DFT results

Compound & Symmetry & Theory & Remark & Direct absorption edge (α = 1 μm⁻¹) [eV] & Computed energy difference ΔE (absorption onset minus band gap) [eV] & Direct absorption edge (α = 10 μm⁻¹) [eV] & Linear absorption coefficient (direct transitions, 589 nm) [per μm] & Ideal solar cell efficiency for a 0.5 μm thick absorber with direct absorption only [%] \\
\hline
TlTaSi$_3$O$_9$ & P$\bar{6}$c2, No. 188 & r2SCAN shifted to the HSE06 gap & - & 5.81 & 0.11 & 5.90 & 0.00 & 0.0 \\
Rb2(O2)Br2 & P-3m1 & r2SCAN+rVV10 shifted to the HSE06 gap & - & 3.30 & 0.12 & 3.37 & 0.00 & 2.2 \\
Fr2SnO3 & Cmcm & r2SCAN shifted to the HSE06 gap & - & 3.96 & 0.25 & 4.82 & 0.00 & 0.2 \\
LiUNbO$_6$ & P2$_1$/c, No. 14 & r2SCAN shifted to the HSE06 gap + SOC & - & 3.68 & 0.23 & 3.96 & 0.00 & 0.7 \\
Bi$_3$BO$_6$ & Pnma, No. 62 & r2SCAN shifted to the HSE06 gap & - & 3.59 & 0.36 & 3.88 & 0.00 & 0.9 \\
Pr$_2$Ti$_2$O$_7$ & P2$_1$, No. 4 & r2SCAN shifted to the HSE06 gap & 4f levels left out & 4.63 & 0.12 & 5.06 & 0.00 & 0.0 \\
GdBi$_3$V$_4$O$_{16}$ & C222, No. 21 & r2SCAN shifted to the HSE06 gap & - & 3.98 & 0.01 & 4.00 & 0.00 & 0.0 \\
RbTaTeO6 & P-31c & r2SCAN shifted to the HSE06 gap & - & 4.75 & 0.71 & 5.32 & 0.00 & 0.0 \\